Computed values

| crystal | symmetry | case | method | coefficient of the T-linear term in the electronic heat capacity [mJ/(mol K²)] |
|---|---|---|---|---|
| Mo3GeSi5 | I4mm, no. 107 | biaxial ε∥ = -1%, (110) plane | PBEsol+DMFT | 1.791 |